When tetragonal Sc<sub>2</sub>TiGaC [P4/mmm] is calculated with PBEsol, the wavenumber of the lowest-lying optical phonon at the Brillouin zone centre (negative if imaginary) is 127.1 cm-1.
We ran PET-OMat-S (machine-learned potential) on monoclinic Rh<sub>2</sub>NiSe<sub>6</sub> [C2/m] and found that its wavenumber of the lowest-lying optical phonon at the Brillouin zone centre (negative if imaginary) is 68.28 cm-1.
We ran PBEsol on Ru2Si [Fm-3m] (at 4 GPa) and found that its wavenumber of the lowest-lying optical phonon at the Brillouin zone centre (negative if imaginary) is 198.1 cm-1.
When In2GeBi2 [C2/m] is calculated with PET-OMat-S (machine-learned potential), the wavenumber of the lowest-lying optical phonon at the Brillouin zone centre (negative if imaginary) is 19.12 cm-1.
When monoclinic Ca<sub>3</sub>Sn<sub>2</sub>PbS<sub>6</sub> [C2/m] is calculated with SevenNet-0 (machine-learned potential), the wavenumber of the lowest-lying optical phonon at the Brillouin zone centre (negative if imaginary) is -76.34 cm-1.
When tetragonal Ca<sub>2</sub>InGaN<sub>2</sub> [P4mm] (at 3 GPa) is calculated with r²SCAN, the wavenumber of the lowest-lying optical phonon at the Brillouin zone centre (negative if imaginary) is 111.0 cm-1.
When orthorhombic Ba<sub>4</sub>Ga<sub>3</sub>Ge [Pmm2] is calculated with MACE-MPA-0 (machine-learned potential), the wavenumber of the lowest-lying optical phonon at the Brillouin zone centre (negative if imaginary) is 20.24 cm-1.
We ran r²SCAN on rhombohedral BaAlGaB<sub>2</sub>O<sub>7</sub> [R3] (under uniaxial strain of +2.4% in the [11-20] direction) and found that its wavenumber of the lowest-lying optical phonon at the Brillouin zone centre (negative if imaginary) is 46.52 cm-1, its average ε<sub>∞</sub> is 2.492 and its direction-averaged n(0) is 1.579.
When hexagonal Zr<sub>4</sub>AsC<sub>2</sub>S [P-6m2] is calculated with MACE-MPA-0 (machine-learned potential), the wavenumber of the lowest-lying optical phonon at the Brillouin zone centre (negative if imaginary) is 85.41 cm-1.
When AuCrO2 [R-3m] (on the lattice of AuNiO2) is calculated with PBEsol, the wavenumber of the lowest-lying optical phonon at the Brillouin zone centre (negative if imaginary) is 110.8 cm-1.
When W2Ti2Ge3Si5 [P4mm] is calculated with SevenNet-l3i5 (machine-learned potential), the wavenumber of the lowest-lying optical phonon at the Brillouin zone centre (negative if imaginary) is 64.63 cm-1.
We ran PBEsol on tetragonal In<sub>2</sub>Te<sub>5</sub> [I4/m] ((001) plane strained biaxially by -4.5%, remaining dimensions unchanged) and found that its wavenumber of the lowest-lying optical phonon at the Brillouin zone centre (negative if imaginary) is 34.29 cm-1.
We ran r²SCAN on Na2TlAsSe4 [I-42m] and found that its wavenumber of the lowest-lying optical phonon at the Brillouin zone centre (negative if imaginary) is 23.72 cm-1, its average ε<sub>∞</sub> is 5.570 and its direction-averaged n(0) is 2.360.
We ran r²SCAN on tetragonal Ti<sub>4</sub>PtLi [P4/mmm] and found that its wavenumber of the lowest-lying optical phonon at the Brillouin zone centre (negative if imaginary) is 114.6 cm-1.
We ran PET-OMat-S (machine-learned potential) on RbYS2 [P63/mmc] and found that its wavenumber of the lowest-lying optical phonon at the Brillouin zone centre (negative if imaginary) is 43.58 cm-1.
We ran PBEsol on Ca3Ga2Sb4 [C2/c] and found that its wavenumber of the lowest-lying optical phonon at the Brillouin zone centre (negative if imaginary) is 44.43 cm-1.